Formula, Symmetry, Theory, Result
LaGeN2F, Cmcm, PBEsol+D3, unit cell volume 302.3 Å³; number of atoms in the cell 20
KTi2PbO6, C2/c, PBEsol, unit-cell volume 629.7 Å³; number of atoms in the cell 40; volume per atom 15.74 Å³
ScMo5, C2/m, r2SCAN, conventional cell volume (12 atoms) 195.6 Å³
LaAg2In, P63/mmc, r2SCAN, cell volume 192.6 Å³; number of atoms in the cell 8
Fe3AlO6, Pna21, HSE06, unit cell volume (40 atoms) 406.4 Å³
Bi4SnSiO10, Cm, PBEsol, volume of the unit cell (32 atoms) 471.0 Å³
Zr8C7As2, P-3m1, r2SCAN, volume of the conventional unit cell (17 atoms) 256.5 Å³
Cd3ZnSe4, P-43m, PBE, volume of the conventional unit cell 225.1 Å³; number of formula units Z 1; volume per atom 28.14 Å³